Computed values

BaEr$_4$Si$_5$O$_{17}$ in No. 11 was studied in r2SCAN, where its valence-band separation E$_{v1}$ − E$_{v2}$ equals 0.00 eV.